Computed values

Compound, Space group, System, Theory, Remark, Result
Rb3ScS3, C2/m, -, r²SCAN+rVV10, -, electron density of states mass 2.4 m_e; effective density of conduction states at 300 K 9.6e+19 per cm³; distance to the next conduction band 0.64 eV; hole mass 11 m_e; hole density of states mass 8.9 m_e; effective density of valence states at 300 K 6.7e+20 per cm³
Mg2TeSe, P3m1, "point defect F(Te), in the growth that favours it most", r²SCAN+rVV10 with HSE06 band edges, further charges may be stable, formation energy with Fermi level in mid gap 0.68 eV
Ti4In5Al2, P2/m, -, r2SCAN meta-GGA, -, states at the Fermi level per eV per atom of its element (Ti 3d) 0.95; states at the Fermi level per eV per atom of its element (In 5s) 0.013; states at the Fermi level per eV per atom of its element (In 5p) 0.10; states at the Fermi level per eV per atom of its element (Al 3p) 0.070
YCuSe2, P3m1, -, r2SCAN meta-GGA, -, electron effective mass 0.77 m_e
In3Pt2MgSr2, Cm, -, r2SCAN meta-GGA, -, permittivity at 633 nm (ε1) -2.1; permittivity at 633 nm (ε2) 12
IrTa, P2_1/m, -, r2SCAN meta-GGA, -, states at the Fermi level per eV per atom of its element (Ta 5d) 0.61; states at the Fermi level per eV per atom of its element (Ir 5d) 0.34
Bi4Au3La3, I-43d, point defect Au(i), HSE06 hybrid DFT, -, transition level above valence band (+1/0) 0.77 eV; transition level below conduction band (+1/0) 0.00 eV
orthorhombic TaLaO4, -, "point defect Cl(O), site 4a at 0 0.09 0.58", r²SCAN with HSE06 band edges, "further charges may be stable; The perfect crystal gains by a distortion that a defect or a carrier set off in another calculation, so it is probably unstable at 0 K, and these numbers are for the undistorted form", emission width at 300 K (hole capture at charge 0) 0.60 eV
C5H8N4O, P2_1/c, -, HSE06 hybrid DFT, -, calculated least direct gap 5.16 eV; calculated band gap with spin-orbit coupling 5.13 eV
Ir, Fm-3m, "Cu migration by the vacancy mechanism, fcc, on Ir's site, paired with a vacancy of Ir", r2SCAN meta-GGA, -, migration barrier (in all three dimensions) 2.29 eV; top of the highest hop in which the guest moves 0.78 eV; activation energy of diffusion 3.96 eV; vacancy formation energy 1.58 eV; solute-vacancy binding energy (positive if they attract) -0.08 eV
C12H23Al2NO, P-1, -, r²SCAN+rVV10, -, volume 9 Å³/atom
AuCeKS3, Cmcm, -, HSE06 hybrid DFT, -, calculated least direct gap 1.95 eV; calculated band gap with spin-orbit coupling 1.64 eV; calculated least direct gap with spin-orbit coupling 1.77 eV
La2B8O15, P2/c, -, r2SCAN meta-GGA, -, hole Frohlich coupling 7.39; mean longitudinal polar phonon 73 meV
Cs4U3PuS8, R-3m, -, r²SCAN+rVV10, -, "sizes of spin moments (with spin-orbit coupling, U) 2.32 μB; sizes of spin moments (with spin-orbit coupling, Pu) 4.66 μB; net spin moment (with spin-orbit coupling) 7.71 μB per formula unit"
AlGa2Ir2NiHf3, Amm2, -, r2SCAN meta-GGA, -, states at the Fermi level per eV per atom of its element (Hf 5d) 0.27; states at the Fermi level per eV per atom of its element (Ni 3d) 0.18; states at the Fermi level per eV per atom of its element (Ir 5d) 0.15; states at the Fermi level per eV per atom of its element (Ga 4s) 0.006; states at the Fermi level per eV per atom of its element (Ga 4p) 0.16; states at the Fermi level per eV per atom of its element (Al 3p) 0.15
PdCs2I2Br2, Pmm2, -, r²SCAN+rVV10, -, hole mass (along b) 1.4 m_e; hole mass (along c) 2.3 m_e; hole mass (along a) 4.3 m_e
In2La3Ba, Pm, -, r2SCAN meta-GGA, -, mean Bader basin volume (Ba) 30.7 Å³; mean Bader basin volume (La) 29.8 Å³; mean Bader basin volume (In) 44.9 Å³
Y3Cu11, Immm, -, r2SCAN meta-GGA, -, states at the Fermi level 0.49 per eV per atom
amorphous SiO2/largely crystalline HfO2 with a mixed oxide layer of 50% Be and 50% P, -, -, r2SCAN meta-GGA, a learned potential made the glass, threshold shift -0.254 V; added thickness 2.517 Å; energy per cation from its crystalline oxide -0.234 eV
PmPr2Cs3S6, C2/m, "point defect Ba(Cs), site 4g at 0 0.33 0", r²SCAN+rVV10 with HSE06 band edges, 4f levels left out, transition level above valence band (+1/0) 2.96 eV; transition level below conduction band (+1/0) 0.04 eV
PaThSbN2, I4mm, -, r²SCAN shifted to the HSE06 gap, -, refractive index at long wavelengths 4.20; electronic permittivity 17.6; refractive index at 589 nm 4.16; birefringence at long wavelengths 0.715; birefringence at 589 nm 0.354; onset of direct absorption at 1 per μm 0.70 eV
C15 Cr2Nb, -, -, DFT (PBEsol), -, density of states within about 0.4 eV of the Fermi level 1.136 states/eV per atom
BaSi6ON8, Imm2, "O on N's site, site 4c at 0.23 0 0.44, in the growth that favours it most", r²SCAN with HSE06 band edges, -, formation energy with Fermi level in mid gap 0.14 eV
SnCdK2O4(1 0 0), I-4, -, r2SCAN meta-GGA, -, surface energy 0.6 J/m2
film of trigonal SrMg2As2(0001) on hexagonal MoS2(0001), -, -, r²SCAN+rVV10, -, work of separation 0.501 J/m²; shortest distance across 2.76 Å; interface dipole -1.04 eV
C8O15S(1 0 -2), P2_1, -, r²SCAN+rVV10, -, surface energy 0.1 J/m2
SrCaO4, C2/m, -, "r²SCANh, of the electrons alone, at long wavelengths", -, birefringence 0.076; refractive index 1.745
Ni4CaO8, R-3m, -, r²SCAN+U, -, "electrons per atom (filled shells, Ni 3d) 8.0; band centre from the valence band top (filled shells, Ni 3d) -4.02 eV; electrons per atom (filled shells, O 2p) 4.9; band centre from the valence band top (filled shells, O 2p) -3.72 eV"
β-Al0.5In0.25Ga1.25O3/β-Ga2O3 on β-Al0.25In0.25Ga1.5O3(010), -, -, a dielectric-dependent hybrid+SOC, this method failed a lab check: barrier for holes, hole barrier from the first layer into the second 0.0636 eV
amorphous Y0.9Ti0.1O1.55 on GaN, -, -, dielectric-dependent PBE0, a learned potential made the glass, calculated insulator gap 5.743 eV
Hg4SrCs, P6/mmm, -, r2SCAN meta-GGA, -, density 8.13 g/cm³; energy above competing phases 11 meV/atom; cohesive energy 1.13 eV/atom; states at Fermi level 0.63 per eV per atom
Al5Rh6Hf, Cmmm, -, r2SCAN meta-GGA, -, calculated band gap with spin-orbit coupling 0.00 eV